First-principles data

Cu3TaSe2S2 in Cmm2 by DFT-PBEsol => volume of the conventional unit cell (16 atoms) 335.6 Å³